{"formula": "BiLa4S2Te", "sg": "Imma, no. 74", "xc": "r2SCAN+rVV10", "unit-cell volume [Å³]": 956.5, "number of atoms in the cell": 32}
{"formula": "Cs", "sg": "Fm-3m", "xc": "PBE+D3", "unit-cell volume [Å³]": 442.3, "number of atoms in the cell": 4}
{"formula": "CeThO4", "sg": "I41/amd", "xc": "r2SCAN+rVV10", "unit-cell volume [Å³]": 334.1, "number of formula units Z": 4}
{"formula": "AsB6P2Sb3", "sg": "P3m1, no. 156", "xc": "SevenNet-l3i5 (machine-learned potential)", "unit-cell volume [Å³]": 180.6, "number of atoms in the cell": 12}
{"formula": "TiNi4P2", "sg": "P42/mnm", "xc": "DFT-r2SCAN", "unit-cell volume (14 atoms) [Å³]": 161.4}
{"formula": "PtSi", "sg": "P212121", "xc": "DFT-r2SCAN", "unit-cell volume (Z = 4) [Å³]": 121.1}
{"formula": "Cs2PdTe2", "sg": "Immm", "xc": "DFT-PBEsol", "unit-cell volume [Å³]": 371.5, "number of formula units Z": 2, "volume per atom [Å³]": 37.15}
{"formula": "BeMgSe5Zn3", "sg": "P3m1, no. 156", "xc": "DFT-r2SCAN", "unit-cell volume (Z = 1) [Å³]": 217.2}
{"formula": "CeIN", "sg": "P4/nmm, no. 129", "xc": "r2SCAN+D3(BJ)", "unit-cell volume [Å³]": 147.3, "number of formula units Z": 2}
{"formula": "Pt4W", "sg": "I4/m, no. 87", "xc": "DFT-r2SCAN", "unit-cell volume (Z = 2) [Å³]": 152.7, "volume per atom [Å³]": 15.27}
{"formula": "C8Si7Zr", "sg": "P3m1, no. 156", "xc": "GFN1-xTB (tight binding)", "unit-cell volume (16 atoms) [Å³]": 191.5}
{"formula": "Cd3MgS2Se2", "sg": "Cmm2", "xc": "DFT-PBEsol", "unit-cell volume [Å³]": 414.3, "number of formula units Z": 2}